When AlB2N3 [Imm2] (external pressure of 6 GPa) is calculated with DFT-PBEsol, the wavenumber of the lowest-lying optical phonon at the Brillouin zone centre (negative if imaginary) is 348.8 cm⁻¹, the orientation-averaged phonon thermal conductivity at 300 K is 178.6 W/m·K and the isotropic average of the lattice thermal conductivity tensor at 300 K in the absence of isotopic disorder is 189.6 W/m·K.
We ran DFT-r2SCAN on Na2MgIrO4 [P2/m] and found that its ρλ product along the least favorable axis is 309 ×10⁻¹⁶ Ω m² and its degree of spin polarization of the current is -100 %.
When K3LiZn2H8 [P-3m1] is calculated with DFT-r2SCAN, the m*_DOS (electrons) is 0.92 m_0, the effective conduction band density of states (300 K) is 2.2e+19 per cm³, the E_CB2 − E_CB1 is 0.93 eV, the hole effective mass mh* is 1.5 m_0, the mh* (DOS) is 4.0 m_0 and the effective density of states in the valence band at 300 K is 2e+20 per cm³.
When V(Cl) in octachloronaphthalene [P21/c] (on the 4e position, fractional coordinates 0.25, 0.57, 0.26) is calculated with DFT-HSE06, the (0/-) defect level above the top of the valence band is 2.33 eV and the (0/-) defect level below the bottom of the conduction band is 0.58 eV.
We ran r²SCAN+rVV10 on C16H12N6S4Zn [P-1] and found that its mean atoms-in-molecules (AIM) charge on Zn is 1.31 e, its mean atoms-in-molecules (AIM) charge on C is 0.22 e, its mean atoms-in-molecules (AIM) charge on N is -1.38 e, its mean atoms-in-molecules (AIM) charge on H is 0.20 e and its mean atoms-in-molecules (AIM) charge on S is 0.28 e.
When Cu2AlInBr8 [C2] (SL with (m, n) = (2, 2)) is calculated with DFT-PBEsol, the theoretical Eg is 1.41 eV.
When Li6Zr6HCl18 [P1] is calculated with r²SCAN and HSE06 (remark: signs depend on the cell's orientation), the e31 is 0.01 C/m², the e32 is -0.01 C/m², the e33 is -0.02 C/m², the e34 is 0.03 C/m², the e35 is -0.04 C/m² and the e36 is -0.07 C/m².
When Se(Ga) in defect chalcopyrite zinc gallium selenide (crystallographic site 2b, atomic coordinates (0, 0, 0.5)) is calculated with DFT-HSE06, the (+/0) defect level above the top of the valence band is 0.91 eV, the (+/0) defect level below the bottom of the conduction band is 1.61 eV, the (0/-) defect level above the top of the valence band is 1.36 eV and the (0/-) defect level below the bottom of the conduction band is 1.15 eV.
When Hf3N [P6322] is calculated with DFT-r2SCAN, the ratio of absorption cross-section to particle volume for a small sphere suspended in water at wavelengths of 400 to 700 nm is 15 μm²/μm³ and the ratio of absorption cross-section to particle volume for a small sphere suspended in water at wavelengths of 700 to 1350 nm is 5.3 μm²/μm³.
We ran DFT-r2SCAN on orthorhombic molybdenum digermanide (T = 600 K) (remark: metallic, and in good metals electrons carry most of the heat; the lattice part leaves out scattering by electrons, so may be too high) and found that its lattice thermal conductivity along the a axis is 8.1 W/m·K, its κL along b is 9.0 W/m·K and its c-axis phonon thermal conductivity kph is 7.3 W/m·K.
We ran DFT-r2SCAN on Sc3Ni2PdSn3 [P-62m] and found that its density of states at the Fermi energy including spin-orbit interaction is 0.34 per eV per atom.
When Mo2Fe5AlB2 [P4/mbm] is calculated with DFT-r2SCAN, the mean atoms-in-molecules (AIM) charge on Mo is 0.71 e, the mean atoms-in-molecules (AIM) charge on Fe is -0.41 e, the mean atoms-in-molecules (AIM) charge on Al is 1.89 e and the mean atoms-in-molecules (AIM) charge on B is -0.63 e.
We ran DFT-r2SCAN on Au(i) in non-crystalline ZrO2 (⟨…⟩ over sites) (remark: the same calculation in HSE06 failed its lab check; a learned potential made the glass) and found that its (3+/2+) defect level above the top of the valence band is 1.05 eV, its (2+/+) defect level above the top of the valence band is 0.55 eV, its (+/0) defect level above the top of the valence band is 3.00 eV, its (0/-) defect level above the top of the valence band is 2.24 eV, its (3+/+) defect level above the top of the valence band is 0.80 eV and its (+/-) defect level above the top of the valence band is 2.62 eV.
Experimentally, unstrained MgTiO3 (geikielite (hexagonal), R-3) has a refractive index of 2.19 (mean index). When LiNbO3-type MgTiO3 [R3c] (+1% biaxial strain in the (10-10) plane) is calculated with DFT-r2SCAN, the wavenumber of the lowest-lying optical phonon at the Brillouin zone centre (negative if imaginary) is 245.3 cm⁻¹, the average high-frequency dielectric constant is 4.655 and the direction-averaged n(0) is 2.158.
We ran DFT-HSE06 on Ba4MnSn3O12 [Im-3m] and found that its ε∞ is 4.80, its refractive index (RI) is 2.19, its birefringence is 0.000, its sub-gap reflectivity R is 0.139 and its αel is 36.2 Å³ per formula unit.
When Pd5B [C2/m] is calculated with DFT-r2SCAN, the E_f is -0.22 eV per atom.
We ran DD-RSH-CAM on S on O's site in TbPO4 [I41/amd] (remark: further charges may be stable; 4f levels left out) and found that its (4+/2+) defect level above the top of the valence band is 1.30 eV, its (4+/2+) defect level below the bottom of the conduction band is 8.69 eV, its (2+/0) defect level above the top of the valence band is 2.92 eV, its (2+/0) defect level below the bottom of the conduction band is 7.07 eV, its (0/2-) defect level above the top of the valence band is 7.77 eV and its (0/2-) defect level below the bottom of the conduction band is 2.23 eV.
We ran r²SCAN-L on TaWIr10 [C2/m] and found that its E_f is -0.32 eV per atom.
When CaCo2B2 [I4/mmm] is calculated with DFT-r2SCAN, the imaginary part of the interband dielectric function at 3 eV is 8.4 and the imaginary part of the interband dielectric function at 5 eV is 5.9.
When CdCo2Se4 [Fd-3m] is calculated with r²SCAN shifted to the HSE06 gap, the refractive index n (λ → ∞) is 3.43, the ε∞ is 11.8, the real part of the complex refractive index at 589 nm is 4.67, the direct optical absorption onset E_onset at 1 μm⁻¹ is 1.76 eV, the theoretical absorption threshold measured from the band-gap energy is 0.73 eV and the direct optical absorption onset E_onset at 10 μm⁻¹ is 2.02 eV.
We ran DFT-r2SCAN on CaPd2Al2 [I4/mmm] and found that its volume per atom is 18.9 Å³/atom.
When Cu2ZnGeTe4 [I-4] (+2% [100] uniaxial strain) is calculated with SevenNet-l3i5 (machine-learned potential), the volume per atom is 28.1 Å³/atom.
We ran DFT-r2SCAN on Sc4Pd3Pt [R-3m] and found that its wavelength of the reflectance dip is 440 nm and its reflectance R(λ_dip) is 18 %.
When InSc2N3 [I-4m2] is calculated with DFT-r2SCAN, the volume per atom is 14.9 Å³/atom.